DFT results

crystal & symmetry & functional & net magnetic moment [μB per formula unit] \\
\hline
Zr3Se5 & P-1 & r2SCAN+rVV10 & 0.00 \\